- BaAl₂ZrO₆ (#155): PBE unit cell volume (hexagonal axes) 336.4 Å³, number of formula units Z 3